Task: estimate the DFT-r2SCAN result for PTaO4 (space group Cmmm).
Answer: conventional cell volume 113.5 Å³ and number of formula units Z 2

Task: estimate the MACE-MPA-0 (machine-learned potential) result for antiperovskite InSc3N.
Answer: unit-cell volume 89.65 Å³, number of atoms in the cell 5 and volume per atom 17.93 Å³

Q: What does vdW-DF2 give for AlTi5 (space group Cmmm)?
A: The unit cell volume (Z = 2) is 209.6 Å³.

Q: What does DFT-HSE06 give for rock-salt InN (space group Fm-3m)?
A: The unit-cell volume is 99.80 Å³ and the number of atoms in the cell is 8.

Q: What does MACE-MPA-0 (machine-learned potential) give for InSc5N6 (space group Cmmm)?
A: The unit-cell volume is 280.8 Å³ and the number of atoms in the cell is 24.

Task: estimate the optB88-vdW result for YNaAsBr (space group P4/mmm).
Answer: cell volume (Z = 1) 101.2 Å³

Task: estimate the r²SCAN+U result for Cs3CoO5 (space group C2/m).
Answer: conventional cell volume (Z = 4) 807.8 Å³

Task: estimate the DFT-r2SCAN result for HfTi2CN2 (space group C2/m).
Answer: cell volume V (Z = 4) 252.5 Å³